* W2Ru3Ni (space group Cm, #8): HSE06 hybrid DFT unit-cell volume (Z = 2) 165.5 Å³
* Ti (space group Im-3m): DFT (PBEsol) unit-cell volume (2 atoms) 32.87 Å³
* AuAgIn4 (space group P4/mmm): DFT (PBEsol) unit-cell volume 140.4 Å³, number of atoms in the cell 6
* L12 Pt3Cu: r2SCAN+rVV10 unit-cell volume (4 atoms) 57.00 Å³, volume per atom 14.25 Å³
* Hf2ZrCo3Ni3Ga3 (space group Imm2): r2SCAN meta-GGA (remark: doubtful) unit-cell volume (24 atoms) 333.3 Å³
* Ca6SO2I6 (space group P-31m, #162): HSE06+D3(BJ) unit-cell volume (Z = 1) 407.2 Å³
* Al2S3 (space group P3m1, #156): PET-MAD-S 1.6+D3(BJ) (machine-learned potential) unit-cell volume 97.32 Å³, number of atoms in the cell 5, volume per atom 19.46 Å³
* CoGe (space group P63/mmc): DFT-LDA unit-cell volume (Z = 2) 62.00 Å³
* Zr4VN4 (space group I4/m, #87): r2SCAN meta-GGA unit-cell volume 226.6 Å³, number of atoms in the cell 18, volume per atom 12.59 Å³
* Cu2SnS3 (space group Imm2, #44): DFT-LDA unit-cell volume (Z = 2) 228.2 Å³
* Zn6SeS5 (space group P31m, #157): DFT (PBEsol) unit-cell volume (12 atoms) 236.6 Å³
* CsGeH3 (space group Cm, #8): r2SCAN meta-GGA unit-cell volume (Z = 2) 237.4 Å³
* SnSb2Se2Te2 (space group R3m, #160): DFT-LDA unit-cell volume (hexagonal axes, 21 atoms) 595.0 Å³
* Ba4Ge3O10 (space group I4/mmm): rigid-ion Morse (force field) unit-cell volume (34 atoms) 444.9 Å³
* Ag2MnSi (space group Fm-3m, #225): PET-OMat-S (machine-learned potential) unit-cell volume (16 atoms) 260.1 Å³
* V3N (space group Cmc21): r2SCAN meta-GGA unit-cell volume (Z = 4) 180.8 Å³
* AlSb: DFT (PBEsol) unit-cell volume 234.7 Å³, number of formula units Z 4
* Ba2CuS3 (space group Immm): SevenNet-l3i5 (machine-learned potential) unit-cell volume (Z = 2) 329.6 Å³, volume per atom 27.47 Å³
* SrSnHgO2I2 (space group Cm, #8): MACE-MPA-0 (machine-learned potential) unit-cell volume (14 atoms) 378.6 Å³, volume per atom 27.04 Å³
* Cd3Sn (space group Pm-3m): HISS unit-cell volume 93.63 Å³, number of atoms in the cell 4
* Ba3Nb2TiO9 (space group P-3m1): r2SCAN meta-GGA unit-cell volume (Z = 1) 201.9 Å³
* La2C2SO (space group Cm, #8): MACE-MPA-0+D3(BJ) (machine-learned potential) unit-cell volume 244.4 Å³, number of formula units Z 2
* CeZr7O16 (space group P-4m2): r2SCAN meta-GGA unit-cell volume (Z = 1) 354.2 Å³, volume per atom 14.76 Å³
* NaW2O6 (space group Immm, #71): r2SCAN+U unit-cell volume 444.2 Å³, number of formula units Z 4